Computed values

## Ca2Mg2GeSi [#99], Al(Mg) defect
r²SCAN with HSE06 band edges results
(+/0) level relative to the valence band maximum: 0.48 eV
(+/0) level's depth below the conduction band minimum: 0.01 eV

## cadmium(II) telluride (CdTe), (Cl(Te)–V(Cd)) defect complex
HSE06 results
(+/−) level relative to the valence band maximum: 0.32 eV
(+/−) level's depth below the conduction band minimum: 1.19 eV

## ordered Mg0.125Zn0.875O [#156], H(i) defect
DD-RSH-CAM results
(+/0) level relative to the valence band maximum: 4.33 eV
(+/0) level's depth below the conduction band minimum: 0.04 eV

## keutschite (AgCu2AsS4), Mg(Cu) defect
DD-RSH-CAM results
(+/0) level relative to the valence band maximum: 1.47 eV
(+/0) level's depth below the conduction band minimum: 0.01 eV

## TlDySe2 [R-3m], Mg on Dy's site
r²SCAN+rVV10 with HSE06 band edges results
remark: 4f levels left out
(0/−) level relative to the valence band maximum: 0.01 eV
(0/−) level's depth below the conduction band minimum: 1.69 eV

## magnesium mercury cadmium selenide (Mg2HgCdSe4) [#121], V(Cd) defect
r²SCAN+rVV10 with HSE06 band edges results
remark: further charges may be stable
(2+/0) level relative to the valence band maximum: 0.48 eV
(2+/0) level's depth below the conduction band minimum: 1.50 eV
(−/2−) level relative to the valence band maximum: 1.17 eV
(−/2−) level's depth below the conduction band minimum: 0.81 eV

## wurtzite-stannite Cu2HgGeS4 [Pmn21], F on S's site, site 4b at 0.23 0.84 0.14
r²SCAN with HSE06 band edges results
(+/−) level relative to the valence band maximum: 1.01 eV
(+/−) level's depth below the conduction band minimum: 0.17 eV

## thallium platinum selenide (TlPt2Se3) [#164], P(Se) defect
r²SCAN with HSE06 band edges results
(+/0) level relative to the valence band maximum: 0.06 eV
(+/0) level's depth below the conduction band minimum: 0.93 eV
(0/−) level relative to the valence band maximum: 0.39 eV
(0/−) level's depth below the conduction band minimum: 0.60 eV

## GeAs2O4 [#14], Ga(Ge) defect
HSE06 results
(+/0) level relative to the valence band maximum: 1.78 eV
(+/0) level's depth below the conduction band minimum: 2.20 eV
(0/−) level relative to the valence band maximum: 1.80 eV
(0/−) level's depth below the conduction band minimum: 2.18 eV

## Sr2GaSiP [#11], O(P) defect
HSE06 results
remark: further charges may be stable
(+/0) level relative to the valence band maximum: 0.43 eV
(+/0) level's depth below the conduction band minimum: 0.01 eV

## gallium monoarsenide (GaAs), (As(Ga)–Se(As)) defect complex
HSE06 results
remark: at or just beyond a band edge in HSE06
(+/−) level relative to the valence band maximum: 1.41 eV
(+/−) level's depth below the conduction band minimum: -0.06 eV

## Li2Pt(IO3)6 [#143], V(Pt) defect
HSE06 results
(3+/0) level relative to the valence band maximum: 0.56 eV
(3+/0) level's depth below the conduction band minimum: 2.97 eV
(0/−) level relative to the valence band maximum: 1.47 eV
(0/−) level's depth below the conduction band minimum: 2.06 eV

## sinoite (disilicon dinitride oxide), (C(N)–V(O)) defect complex
HSE06 results
(2+/+) level relative to the valence band maximum: 0.58 eV
(2+/+) level's depth below the conduction band minimum: 6.03 eV
(+/0) level relative to the valence band maximum: 1.90 eV
(+/0) level's depth below the conduction band minimum: 4.71 eV
(0/−) level relative to the valence band maximum: 2.68 eV
(0/−) level's depth below the conduction band minimum: 3.93 eV

## potassium aluminum arsenide (K3AlAs2) [#2], Si(Al) defect, Wyckoff site 2i, x = 0.17, y = 0.11, z = 0.51
DD-RSH-CAM results
remark: further charges may be stable
(+/−) level relative to the valence band maximum: 1.52 eV
(+/−) level's depth below the conduction band minimum: 0.09 eV

## a-AlHfO (atomic ratio Al:Hf:O = 25:12.5:62.5), Be(Al) defect, avg. over sites
HSE06 results
remark: this method failed its lab check; a learned potential made the glass
(0/−) level relative to the valence band maximum: 1.00 eV
(0/−) level's depth below the conduction band minimum: 4.73 eV

## Cu2HfTe2S [#12], Al(Hf) defect
HSE06 results
(0/−) level relative to the valence band maximum: 0.02 eV
(0/−) level's depth below the conduction band minimum: 0.38 eV